r²SCAN gives a (0001)-oriented trigonal RuRe3Ti5 surface (#156) a non-dissociative CH4 adsorption energy with the r2SCAN functional of -0.24 eV.